DFT results

formula  symmetry  method  absorption cross section per unit volume of a small sphere in water from 400 to 700 nm [μm²/μm³]  absorption cross section per unit volume of a small sphere in water from 700 to 1350 nm [μm²/μm³]
CuSn4  I4/mmm  r²SCAN  7.4  1.4
Y2PdZn16  R3m  r²SCAN  13  4.6
ScAg3Al2  P63/mmc  r²SCAN  19  6.1
Ti3WGa2  P4/mmm  r²SCAN  11  3.5